Simulation summary

1. Cu3NbSe3S (space group R3m, #160): r²SCAN energy above hull 0.0 meV/atom, cohesive energy 4.22 eV/atom, density 5.17 g/cm³
2. BaRhSbO6 (space group P312, #149): r²SCAN energy above hull 50 meV/atom, cohesive energy 4.67 eV/atom, density 5.48 g/cm³, formation energy with spin-orbit coupling -1.663 eV/atom
3. Na2CeYO4 (space group P2/m, #10): r²SCAN+U energy above hull 37 meV/atom, density 4.79 g/cm³
4. Ti(IO3)4 (space group P-1, #2): r²SCAN+rVV10 energy above hull 0.0 meV/atom, cohesive energy 3.49 eV/atom, density 5.03 g/cm³, formation energy with spin-orbit coupling -0.830 eV/atom [lab value: Ti(IO3)4 (phase not stated): density = 4.08 g/cm³ (305 K, pycnometry)]
5. Fr4ZrSe4 (space group I-42m, #121): r²SCAN+rVV10 energy above hull 4 meV/atom, density 5.46 g/cm³, formation energy with spin-orbit coupling -1.477 eV/atom
6. Sr3Ti2VO8 (space group P-3m1): r²SCAN+U energy above hull 92 meV/atom, density 4.50 g/cm³
7. Gd2CuPo2O6(SO4)2 (space group P-1, #2): r²SCAN+U energy above hull 0.0 meV/atom, density 6.28 g/cm³, formation energy with spin-orbit coupling -1.985 eV/atom
8. Na2Ag2HfSe4 (space group C2/m, #12): r²SCAN energy above hull 73 meV/atom, cohesive energy 3.70 eV/atom, density 5.99 g/cm³, formation energy with spin-orbit coupling -0.992 eV/atom
9. Fr4PoS (space group P4/mmm, #123): r²SCAN+rVV10 energy above hull 44 meV/atom, density 5.73 g/cm³, formation energy with spin-orbit coupling -1.061 eV/atom
10. Li2CaUCl8 (space group P-1, #2): r²SCAN+U energy above hull 29 meV/atom, density 2.87 g/cm³
11. RuSe2 (space group C2/m, #12): r²SCAN+rVV10 energy above hull 139 meV/atom, cohesive energy 4.44 eV/atom, density 6.96 g/cm³ [lab value: RuSe2 (Pa-3): cohesive energy = 4.59 eV per atom (heats of formation); RuSe2 (pyrite, Pa-3): density = 8.25 g/cm³]
12. Cs2MnFe(CN)6 (space group Fm-3m): r²SCAN energy above hull 0.0 meV/atom, cohesive energy 5.51 eV/atom, density 3.07 g/cm³
13. Tl2ScInBr6 (space group R-3, #148): r²SCAN+rVV10 energy above hull 41 meV/atom, cohesive energy 3.33 eV/atom, density 5.17 g/cm³, formation energy with spin-orbit coupling -1.245 eV/atom
14. Sr3Al2Bi4 (space group C2/c, #15): r²SCAN+rVV10 energy above hull 13 meV/atom, cohesive energy 3.31 eV/atom, density 6.21 g/cm³, formation energy with spin-orbit coupling -0.674 eV/atom
15. Rb3(B12H12)At (space group R-3m, #166): r²SCAN energy above hull 6 meV/atom, density 2.74 g/cm³, formation energy with spin-orbit coupling -0.482 eV/atom
16. Cs2CdGeCl6 (space group Fm-3m, #225): r²SCAN+rVV10 energy above hull 16 meV/atom, cohesive energy 3.20 eV/atom, density 3.84 g/cm³